Simulation summary

compound; symmetry; theory; result
Al5PdNi4; P4/mmm, #123; r2SCAN; "ε2 at 0.5 eV excluding the intraband (Drude) term 26; ε2 at 0.75 eV excluding the intraband (Drude) term 6.8; ε2 at 1 eV excluding the intraband (Drude) term 3.6; ε2 at 1.25 eV excluding the intraband (Drude) term 3.2; ε2 at 1.5 eV excluding the intraband (Drude) term 3.8; ε2 at 2 eV excluding the intraband (Drude) term 5.3"
Al4GaNi; I41/amd, #141; r2SCAN; "ε2 at 0.5 eV excluding the intraband (Drude) term 42; ε2 at 0.75 eV excluding the intraband (Drude) term 26; ε2 at 1 eV excluding the intraband (Drude) term 9.1; ε2 at 1.25 eV excluding the intraband (Drude) term 5.3; ε2 at 1.5 eV excluding the intraband (Drude) term 6.5; ε2 at 2 eV excluding the intraband (Drude) term 14"
InZn3Au5; P63/mcm, #193; r2SCAN; "ε2 at 0.5 eV excluding the intraband (Drude) term 112; ε2 at 0.75 eV excluding the intraband (Drude) term 82; ε2 at 1 eV excluding the intraband (Drude) term 60; ε2 at 1.25 eV excluding the intraband (Drude) term 38; ε2 at 1.5 eV excluding the intraband (Drude) term 19; ε2 at 2 eV excluding the intraband (Drude) term 15"
PdCoZr4; P4/mcc, #124; r2SCAN; "ε2 at 3 eV excluding the intraband (Drude) term 16; ε2 at 5 eV excluding the intraband (Drude) term 9.1"